Calculated properties

When trigonal Ge2As2Se5 (P-3m1, trigonal) is calculated with r2SCAN+rVV10, the percent change of axes for 1 percent of volume (a) is 0.17 and the percent change of axes for 1 percent of volume (c) is 0.66. When HgCd2S3 (Cc) is calculated with HSE06+SOC, the undoped Seebeck coefficient with scattering by density of states (900 K) is -821 μV/K. When a film of a-Sc0.9Ba0.1O1.45 on gallium nitride is calculated with r2SCAN with hybrid band edges (remark: a learned potential made the glass), the hole barrier is 0.936 eV. We ran r2SCAN with HSE06 band edges on a H interstitial defect (H_i) in hexagonal K2ZrSi3O9 (P6_3/m, hexagonal) and found that its transition level above valence band (+1/-1) is 4.46 eV and its transition level below conduction band (+1/-1) is 2.22 eV. We ran SOGGA on tetragonal YHfNi2 (P4/mmm, tetragonal) and found that its formation energy is -0.40 eV/atom. When orthorhombic Y2Ni2Cu (Immm, orthorhombic) is calculated with HSEsol, the lowest optical phonon at the zone centre (negative if imaginary) is 114.3 cm⁻¹. When orthorhombic SrCoZr2N4 (Cmcm, orthorhombic) is calculated with r2SCAN shifted to the HSE06 gap, the refractive index at 589 nm (along a) is 3.38, the refractive index at 589 nm (along b) is 3.00 and the refractive index at 589 nm (along c) is 2.40. We ran r2SCAN+U on monoclinic BaV4O9 (P2/c, monoclinic) and found that its shear modulus is 52.5 GPa, its Young's modulus is 132 GPa, its Poisson ratio is 0.25, its density is 4.79 g/cm³, its hydrostatic bulk modulus is 78.0 GPa and its universal anisotropy index is 1.3. We ran r2SCAN on tetragonal YAgMgF6 (P4_2nm, tetragonal) and found that its density is 4.24 g/cm³. When monoclinic LiBa2Fe2N3 (C2/c, monoclinic) is calculated with r2SCAN, the mean field temperature is 1560 K, the Curie Weiss temperature is -1470 K, the magnon bandwidth is 270 meV, the fastest magnon speed is 110 km/s and the slowest magnon speed is 12 km/s. We ran r2SCAN+rVV10 on rhombohedral LaInTe2 (R-3m, rhombohedral) and found that its bulk over shear modulus is 1.69, its longitudinal sound speed is 3.07 km/s, its transverse sound speed is 1.76 km/s, its mean sound speed is 1.96 km/s, its Debye temperature is 176 K and its minimum lattice thermal conductivity is 0.33 W/(m K). When trigonal Ba3ZrTi2O9 (P-3m1, trigonal) is calculated with HSE06, the formation energy is -3.29 eV/atom. When hexagonal Hf2Cr3Ir (P6_3/mmc, hexagonal) is calculated with r2SCAN, the volume is 15.8 Å³/atom. We ran r2SCAN+rVV10 on Pnma SrZrO3(001) on I-42d CuInSe2(110) and found that its work of separation is 1.03 J/m², its shortest distance across is 1.94 Å and its interface dipole is -1.04 eV. We ran PBEsol+DMFT on monoclinic W2Nb2C3 (C2/m, monoclinic) and found that its largest lasting moment of a d shell in the paramagnet is 0.073 μB, its largest instantaneous moment of a d shell is 1.677 μB and its mass enhancement of the quasiparticles is 1.036. When tetragonal NbMnAu2 (P4/mmm, tetragonal) is calculated with r2SCAN, the net magnetic moment is 0.00 μB/atom. We ran r2SCAN on Y2MnPdC (P4/mmm) and found that its shear modulus is 57.8 GPa, its Young's modulus is 145 GPa, its Poisson ratio is 0.26, its density is 6.23 g/cm³, its hydrostatic bulk modulus is 100 GPa and its universal anisotropy index is 0.63. When rhombohedral K2Mg(CO3)2 (dipotassium magnesium dicarbonate) (R-3m, rhombohedral) is calculated with HSE06, the computed band gap is 6.18 eV. When SrHfPdAs2 (I-4m2) is calculated with PBEsol, the computed band gap is 0.00 eV. We ran r2SCAN+rVV10 on the (11-20) surface of wurtzite zinc telluride (P6_3mc, hexagonal) (terminated by ZnTe over ZnTe) and found that its tensile surface stress averaged over directions is 0.3 N/m. We ran G0W0+BSE on cubic MoF6 (molybdenum(VI) fluoride) (Im-3m, cubic) (at 6 GPa) and found that its binding energy of the lowest direct exciton is 4.098 eV, its energy of the lowest bright exciton is 5.096 eV and its refractive index at 589 nm with excitons is 1.543. We ran r2SCAN on tetragonal Y2MgAu4Al3 (P-4m2, tetragonal) and found that its interband ε2 (3 eV) is 8.4 and its interband ε2 (5 eV) is 7.4. We ran MACE-MPA-0 (machine-learned potential) on orthorhombic Mo4Al3 (Fmmm, orthorhombic) and found that its shear modulus (Hill average) is 75.14 GPa, its Young's modulus (Hill average) is 201.3 GPa, its Poisson's ratio (Hill average) is 0.340, its longitudinal speed of sound in a polycrystal is 6.573 km/s, its transverse speed of sound in a polycrystal is 3.237 km/s and its elastic Debye temperature is 435.2 K. When hexagonal Ba2NiSi3 (P-62m, hexagonal) is calculated with r2SCAN, the resistivity times mean free path along worst axis is 78.5 ×10⁻¹⁶ Ω m².